{"compound": "YSc2InN4", "space_group": "#139", "method": "r²SCAN", "unit cell volume (Z = 2) [Å³]": 202.4}
{"compound": "Pt2B", "space_group": "#58", "method": "r2SCAN-L", "unit cell volume [Å³]": 80.19, "number of formula units Z": 2, "volume per atom [Å³]": 13.36}
{"compound": "RhNiCu5", "space_group": "#8", "method": "GGA-PBEsol", "unit cell volume [Å³]": 161.9, "number of formula units Z": 2}
{"compound": "tungsten mononitride", "space_group": "#186", "method": "PET-OMat-S (machine-learned potential)", "unit cell volume (4 atoms) [Å³]": 47.83}
{"compound": "Au3Sn6BiSb2", "space_group": "#12", "method": "GGA-PBEsol", "unit cell volume (24 atoms) [Å³]": 610.3}
{"compound": "GaBAs2", "space_group": "Pna21", "method": "r²SCAN", "unit cell volume (Z = 4) [Å³]": 283.5}
{"compound": "ScZn3InO6", "space_group": "#160", "method": "DFT-LDA", "unit cell volume (hexagonal axes, Z = 3) [Å³]": 398.4}
{"compound": "Pb5(PO4)3Cl", "space_group": "P63/m", "method": "revPBE+D3", "unit cell volume [Å³]": 642.6, "number of formula units Z": 2}
{"compound": "Mn10AlSi9N20", "space_group": "#1", "method": "r²SCAN", "unit cell volume [Å³]": 847.2, "number of atoms in the cell": 80, "volume per atom [Å³]": 10.59}
{"compound": "In10Sn2O19", "space_group": "Cmc21", "method": "HSE", "unit cell volume [Å³]": 1933, "number of atoms in the cell": 124, "volume per atom [Å³]": 15.59}
{"compound": "NaCuMnTe2", "space_group": "P3m1", "method": "HSE", "unit cell volume (Z = 1) [Å³]": 131.8}
{"compound": "tetragonal CsAgCl2", "method": "r²SCAN", "unit cell volume (8 atoms) [Å³]": 252.8, "volume per atom [Å³]": 31.60}